First-principles data

WC-type NbN (P$\bar{6}$m2) | PET-OMAD-S (machine-learned potential) | entropy (298.15 K): 30.92 J/(mol K); vs expt.: NbN (phase not stated): standard entropy = 34.5 J/(mol K) (298 K)